Calculated properties

Within r2SCAN, LiHfIrSi (space group F-43m) is found to have a conventional cell volume (16 atoms) of 232.5 Å³.

CoPt3 (space group Pm-3m) was studied in r2SCAN, where its conventional cell volume equals 58.00 Å³ and its number of atoms in the cell equals 4.